Within DFT-PBEsol, Ag7Cu2 [No. 2] is found to have a cell volume V of 139.9 Å³ and a number of atoms in the cell of 9.

In2GaBAs4 [No. 82] was studied in PET-OMAD-S (machine-learned potential), where its cell volume V (Z = 2) equals 357.7 Å³ and its volume per atom equals 22.35 Å³.